Computed values

Within r²SCAN+U, BaSrNp2O6 (space group No. 65) is found to have a unit-cell volume of 334.4 Å³ and a number of atoms in the cell of 20.

Pb2YRuO6 (space group C2/m) was studied in r²SCAN, where its unit cell volume (Z = 2) equals 277.8 Å³.

Zn5SeTe4 (space group No. 82) was studied in PBEsol+D3, where its cell volume equals 536.5 Å³ and its number of formula units Z equals 2.

TlSe-type InGaSe2 was studied in r²SCAN, where its volume of the unit cell (16 atoms) equals 412.9 Å³.

Within PBEsol, Ga2AlP2Sb (space group P3m1) is found to have a volume of the unit cell of 137.2 Å³ and a number of atoms in the cell of 6.

Within r²SCAN, ZnPdF6 (space group No. 148) is found to have a volume of the conventional unit cell (hexagonal axes) of 289.9 Å³ and a number of atoms in the cell of 24.

Within PBEsol, gamma-TiCu (space group No. 129) is found to have a unit-cell volume of 55.31 Å³ and a number of formula units Z of 2.

BaNiAl4O8 (space group No. 44) was studied in PBE+U, where its unit cell volume equals 350.6 Å³ and its number of formula units Z equals 2.

Within HSE06, Li2B4O7 (space group No. 110) is found to have a unit cell volume (Z = 8) of 963.0 Å³ and a volume per atom of 9.260 Å³.

CoPtGa2Te6 (space group No. 11) was studied in r²SCAN+rVV10, where its volume of the conventional unit cell (Z = 2) equals 545.2 Å³.

Cu2NiIn (space group No. 63) was studied in PBEsol, where its cell volume equals 210.8 Å³ and its number of atoms in the cell equals 16.

Within HSE06, B2 MoW (space group No. 221) is found to have a cell volume of 31.20 Å³ and a number of formula units Z of 1.

C13H11ClO3 (space group No. 4) was studied in r²SCAN+rVV10, where its unit cell volume equals 536.5 Å³ and its number of formula units Z equals 2.

In2AsP (space group Pmc21) was studied in PBEsol, where its cell volume V equals 214.1 Å³ and its number of formula units Z equals 2.

Within EAM (force field), TiMoCo6 (space group No. 187) is found to have a unit cell volume (8 atoms) of 99.03 Å³ and a volume per atom of 12.38 Å³.

Mn3FePt5Ga (space group P4/nmm) was studied in r²SCAN, where its cell volume (Z = 2) equals 290.8 Å³ and its volume per atom equals 14.54 Å³.

Within r²SCAN, Ba2In2SnN4 (space group No. 11) is found to have a cell volume V (Z = 8) of 1578 Å³.

PdIn (space group P6/mmm) was studied in PBEsol, where its unit cell volume (6 atoms) equals 119.5 Å³.

Within SevenNet-0 (machine-learned potential), Hf3Si4C7 (space group No. 160) is found to have a volume of the conventional unit cell (hexagonal axes, 42 atoms) of 530.4 Å³.

MnFe3Pt (space group I4mm) was studied in PET-OMat-S (machine-learned potential), where its volume of the unit cell equals 128.8 Å³ and its number of formula units Z equals 2.

Within r²SCAN, Zr5NbC5 (space group No. 12) is found to have a conventional cell volume (Z = 2) of 304.2 Å³ and a volume per atom of 13.83 Å³.

Within CHGNet 0.3.0+D3(BJ) (machine-learned potential), MgZnTe2 (space group No. 160) is found to have a unit cell volume (hexagonal axes) of 365.7 Å³ and a number of atoms in the cell of 12.

Within MACE-MPA-0 (machine-learned potential), Ge3N4 (space group No. 220) is found to have a unit cell volume (Z = 4) of 329.9 Å³.

hexagonal ZnTe (space group No. 186) was studied in MACE-MPA-0 (machine-learned potential), where its unit cell volume equals 119.7 Å³ and its number of formula units Z equals 2.